Computed values

MoNbTi₂N₄ (space group Cmmm)
functional: r2SCAN meta-GGA
volume of the conventional unit cell: 159.6 Å³
number of atoms in the cell: 16
volume per atom: 9.973 Å³